Simulation summary

PBE+D3 predicts that ceria (CeO2) in Fm-3m has a volume of the conventional unit cell of 161.3 Å³ and a number of atoms in the cell of 12.

r2SCAN gives iron rhenium oxide (FeReO4) in P-1 a volume of the conventional unit cell (Z = 4) of 269.5 Å³ and a volume per atom of 11.23 Å³.